We ran r2SCAN+rVV10 on GaUCl6 (C2/m) and found that its unit-cell volume is 475.7 Å³ and its number of atoms in the cell is 16.
When EuCa6 (R-3) is calculated with HSE06, the conventional cell volume (hexagonal axes, Z = 3) is 946.3 Å³ and the volume per atom is 45.06 Å³.
We ran PBEsol on CeTi (R-3m) and found that its unit-cell volume (hexagonal axes, 6 atoms) is 123.8 Å³.
We ran PBEsol on HfZr5Ga2O2 (Amm2) and found that its unit cell volume is 328.5 Å³ and its number of formula units Z is 2.
We ran r2SCAN on HoIr2P2 (I4/mmm) and found that its cell volume V (10 atoms) is 154.1 Å³ and its volume per atom is 15.41 Å³.
When La3CuO5 (R3m) is calculated with r2SCAN, the unit-cell volume (hexagonal axes) is 469.5 Å³ and the number of formula units Z is 3.
When Ga4P3As (Amm2) is calculated with PBE, the volume of the conventional unit cell is 344.5 Å³ and the number of formula units Z is 2.
We ran r2SCAN on PaRu3Ga2 (P-3m1) and found that its unit-cell volume (Z = 1) is 94.38 Å³.
When KNO2 (Cm) is calculated with PBEsol, the cell volume (Z = 2) is 147.4 Å³ and the volume per atom is 18.42 Å³.
When Cs2Se3 (Cmc21) is calculated with MACE-MPA-0 (machine-learned potential), the cell volume V (Z = 4) is 830.2 Å³.
We ran r2SCAN on La8SbAs4S3 (R-3m) and found that its unit cell volume (hexagonal axes) is 1389 Å³ and its number of atoms in the cell is 48.
When In3GaP2Sb2 (Cm) is calculated with PBEsol, the conventional cell volume (16 atoms) is 451.4 Å³.
We ran r2SCAN+U+rVV10 on Rb6MnI8 (R-3) and found that its volume of the conventional unit cell (hexagonal axes, 45 atoms) is 1995 Å³ and its volume per atom is 44.34 Å³.
When TiMoRu6 (P-6m2) is calculated with PBEsol, the conventional cell volume (Z = 1) is 110.3 Å³.
When Pt2GeSi (Pmc21) is calculated with MACE-MPA-0 (machine-learned potential), the unit cell volume is 127.7 Å³ and the number of formula units Z is 2.
We ran PBEsol on Y2ZnGe3 (P-6m2) and found that its unit cell volume (Z = 1) is 119.5 Å³.
We ran r2SCAN on Al4PAsBiSb (Pm) and found that its unit cell volume is 415.1 Å³, its number of formula units Z is 2 and its volume per atom is 25.94 Å³.
We ran PBEsol on Ga3AlP4 (P3m1) and found that its conventional cell volume is 161.5 Å³ and its number of formula units Z is 1.
We ran LDA on K3RbAu2P2 (Pm) and found that its volume of the conventional unit cell is 212.5 Å³, its number of formula units Z is 1 and its volume per atom is 26.56 Å³.
We ran r2SCAN on Ba2CrRuO6 (P-3m1) and found that its unit cell volume (Z = 3) is 390.3 Å³ and its volume per atom is 13.01 Å³.
We ran r2SCAN+rVV10 on Cs3LiHf4S10 (Cm) and found that its unit-cell volume is 985.3 Å³ and its number of atoms in the cell is 36.
When HfCoNiSi2 (Cccm) is calculated with PBEsol, the cell volume V (20 atoms) is 261.5 Å³.
We ran mBEEF on Cs2RbI3 (P-3m1) and found that its cell volume (6 atoms) is 345.9 Å³.
When Cs3Bi2I6Cl3 (P-3m1) is calculated with r2SCAN, the unit cell volume (Z = 1) is 608.7 Å³ and the volume per atom is 43.48 Å³.
When LiB3O5 (C2221) is calculated with r2SCAN, the unit cell volume is 251.6 Å³ and the number of formula units Z is 4.
When CaAl2Po4 (I422) is calculated with PET-MAD-S 1.6 (machine-learned potential), the cell volume is 483.4 Å³ and the number of atoms in the cell is 14.
When FeSeSN3Cl2 (P-1) is calculated with r2SCAN+rVV10, the unit cell volume (16 atoms) is 293.6 Å³ and the volume per atom is 18.35 Å³.
We ran PET-MAD-S 1.6 (machine-learned potential) on MoGe2 (Pnma) and found that its volume of the unit cell (Z = 4) is 187.1 Å³.
When Bi3SbO2Te4 (Cm) is calculated with PBEsol, the conventional cell volume is 559.6 Å³ and the number of formula units Z is 2.
We ran optPBE-vdW on CsCu2VS4 (Ama2) and found that its cell volume V (Z = 4) is 787.3 Å³.
We ran PBEsol on NaCl-type HfC and found that its cell volume V is 97.63 Å³ and its number of formula units Z is 4.
When RuCoSi2 (P4/mmm) is calculated with MACE-MPA-0 (machine-learned potential), the unit cell volume (Z = 1) is 46.49 Å³ and the volume per atom is 11.62 Å³.